Computed values

Q: What does r2SCAN with spin–orbit coupling give for HfMnZn4 (F-43m, cubic)?
A: The magnetocrystalline anisotropy constant is 0.17 MJ/m³ and the MCA energy is 0.093 meV per magnetic atom.

Task: estimate the r2SCAN with spin–orbit coupling result for La2MnSb4 (P-4m2, tetragonal).
Answer: magnetocrystalline anisotropy constant -0.56 MJ/m³, MCA energy -0.71 meV per magnetic atom and spin magnetization μ₀M 0.27 T

Q: What does r2SCAN with spin–orbit coupling give for NbFeIrGa (F-43m, cubic)?
A: The magnetocrystalline anisotropy constant is -3.30 MJ/m³ and the MCA energy is -1.2 meV per magnetic atom.

Task: estimate the r2SCAN with spin–orbit coupling result for Zr4MnFe3 (P4/mmm, tetragonal).
Answer: magnetocrystalline anisotropy constant 0.91 MJ/m³, MCA energy 0.20 meV per magnetic atom, magnetic anisotropy field HK 5.2 T, magnetic hardness parameter κ 2.41, theoretical (BH)_max 39 kJ/m³ and spin magnetization μ₀M 0.44 T

Task: estimate the r2SCAN with spin–orbit coupling result for MnCoP2 (P2_1/m, monoclinic).
Answer: magnetocrystalline anisotropy constant 0.15 MJ/m³ and MCA energy 0.044 meV per magnetic atom

Q: What does r2SCAN with spin–orbit coupling give for AgMnScCl6 (P-31c)?
A: The magnetocrystalline anisotropy constant is -0.033 MJ/m³ and the MCA energy is -0.045 meV per magnetic atom.

Task: estimate the r2SCAN with spin–orbit coupling result for K2FeO3 (C2/c).
Answer: magnetocrystalline anisotropy constant 0.53 MJ/m³ and MCA energy 0.31 meV per magnetic atom

Q: What does r2SCAN with spin–orbit coupling give for WMo6Cr (P4/mmm, tetragonal)?
A: The magnetocrystalline anisotropy constant is -0.30 MJ/m³ and the MCA energy is -0.22 meV per magnetic atom.

Task: estimate the r2SCAN with spin–orbit coupling result for Cu2MnSnTe2Se2 (C2, monoclinic).
Answer: magnetocrystalline anisotropy constant 0.13 MJ/m³ and MCA energy 0.17 meV per magnetic atom

Task: estimate the r2SCAN with spin–orbit coupling result for Cu2Cr3HfSe8 (R-3m, rhombohedral).
Answer: magnetocrystalline anisotropy constant -0.12 MJ/m³, MCA energy -0.075 meV per magnetic atom and spin magnetization μ₀M 0.34 T

Task: estimate the r2SCAN with spin–orbit coupling result for Zr2V2Co15 (R-3m, rhombohedral).
Answer: magnetocrystalline anisotropy constant 0.96 MJ/m³, MCA energy 0.093 meV per magnetic atom, magnetic anisotropy field HK 2.3 T, magnetic hardness parameter κ 1.03, theoretical (BH)_max 229 kJ/m³ and spin magnetization μ₀M 1.07 T

Q: What does r2SCAN with spin–orbit coupling give for Cu2MnO4 (I4_1/amd, tetragonal)?
A: The magnetocrystalline anisotropy constant is -0.51 MJ/m³ and the MCA energy is -0.25 meV per magnetic atom.

Task: estimate the r2SCAN with spin–orbit coupling result for V5Fe6Ga (Immm).
Answer: magnetocrystalline anisotropy constant 0.21 MJ/m³, MCA energy 0.018 meV per magnetic atom, magnetic anisotropy field HK 1.1 T, magnetic hardness parameter κ 1.08, theoretical (BH)_max 46 kJ/m³ and spin magnetization μ₀M 0.48 T

Task: estimate the r2SCAN with spin–orbit coupling result for Hf3Fe2Ir (P4/mmm, tetragonal).
Answer: magnetocrystalline anisotropy constant -1.27 MJ/m³, MCA energy -0.39 meV per magnetic atom and spin magnetization μ₀M 0.13 T

Task: estimate the r2SCAN with spin–orbit coupling result for MnTiN2 (Pnma).
Answer: magnetocrystalline anisotropy constant 0.16 MJ/m³ and MCA energy 0.045 meV per magnetic atom

Task: estimate the r2SCAN with spin–orbit coupling result for Ba2V(BO3)2 (C2/m, monoclinic).
Answer: magnetocrystalline anisotropy constant 0.015 MJ/m³ and MCA energy 0.013 meV per magnetic atom

Task: estimate the r2SCAN with spin–orbit coupling result for Mn2Rh3Ge (Cmmm, orthorhombic).
Answer: magnetocrystalline anisotropy constant 0.34 MJ/m³, MCA energy 0.088 meV per magnetic atom, magnetic hardness parameter κ 0.50, theoretical (BH)_max 341 kJ/m³ and spin magnetization μ₀M 1.31 T

Task: estimate the r2SCAN with spin–orbit coupling result for V2MnGa2 (C2/m, monoclinic).
Answer: magnetocrystalline anisotropy constant 0.43 MJ/m³ and MCA energy 0.062 meV per magnetic atom

Task: estimate the r2SCAN with spin–orbit coupling result for CrSnTe3 (R-3, rhombohedral).
Answer: magnetocrystalline anisotropy constant 0.33 MJ/m³, MCA energy 0.30 meV per magnetic atom, magnetic anisotropy field HK 4.1 T, magnetic hardness parameter κ 3.20, theoretical (BH)_max 8 kJ/m³ and spin magnetization μ₀M 0.20 T

Task: estimate the r2SCAN with spin–orbit coupling result for FePd3Au2 (Cmmm, orthorhombic).
Answer: magnetocrystalline anisotropy constant 0.47 MJ/m³, MCA energy 0.27 meV per magnetic atom, magnetic hardness parameter κ 1.45, theoretical (BH)_max 57 kJ/m³ and spin magnetization μ₀M 0.53 T